Simulation summary

Calculations on hexagonal BaAu6In4 [#174] with r²SCAN yield a hyperbolic bandwidth of 0.00 eV and a mean interband ε″ (800–2500 nm) of 56. With r²SCAN, we obtain for tetragonal YbCoIn5 [#123] a hyperbolic bandwidth of 0.00 eV and a mean interband ε″ (800–2500 nm) of 46. Calculations on monoclinic ScZrSe3 [#12] with r²SCAN yield a hyperbolic bandwidth of 0.46 eV and a mean interband ε″ (800–2500 nm) of 3.3. Calculations on orthorhombic In5Bi6 [#71] with r2SCAN+rVV10 yield a hyperbolic bandwidth of 0.00 eV and a mean interband ε″ (800–2500 nm) of 77. Calculations on orthorhombic BaAgZnIn2 [#44] with r²SCAN yield a hyperbolic bandwidth of 0.00 eV and a mean interband ε″ (800–2500 nm) of 30. Calculations on tetragonal YRhCuSi2 [#119] with r²SCAN yield a hyperbolic bandwidth of 0.00 eV and a mean interband ε″ (800–2500 nm) of 33. Calculations on hexagonal PdIn6Sb2 [#189] with r2SCAN+rVV10 yield a hyperbolic bandwidth of 0.00 eV and a mean interband ε″ (800–2500 nm) of 75. Calculations on Y3InN2 [P63/mmc] with r²SCAN yield a hyperbolic bandwidth of 0.58 eV and a mean interband ε″ (800–2500 nm) of 13. With r²SCAN, we obtain for hexagonal La2ZnAl3 [#194] a hyperbolic bandwidth of 0.00 eV and a mean interband ε″ (800–2500 nm) of 47. Calculations on tetragonal Cu3Te2 [#99] with r²SCAN yield a hyperbolic bandwidth of 0.00 eV and a mean interband ε″ (800–2500 nm) of 13. Calculations on monoclinic Y4CNSe2 [#10] with r²SCAN yield a hyperbolic bandwidth of 0.25 eV and a mean interband ε″ (800–2500 nm) of 0.23. With r²SCAN, we obtain for MgZrPt4Zn2 [P4/mmm] a hyperbolic bandwidth of 0.00 eV and a mean interband ε″ (800–2500 nm) of 29. With r²SCAN, we obtain for Ba3YZn4 [P4/mmm] a hyperbolic bandwidth of 0.00 eV and a mean interband ε″ (800–2500 nm) of 33. With r²SCAN, we obtain for hexagonal Mg7Bi [#187] a hyperbolic bandwidth of 0.00 eV and a mean interband ε″ (800–2500 nm) of 75. Calculations on La2Al3Si [Pmm2] with r²SCAN yield a hyperbolic bandwidth of 0.00 eV and a mean interband ε″ (800–2500 nm) of 21. Calculations on tetragonal GdPt2Si2 [#129] with r²SCAN yield a hyperbolic bandwidth of 0.00 eV and a mean interband ε″ (800–2500 nm) of 25.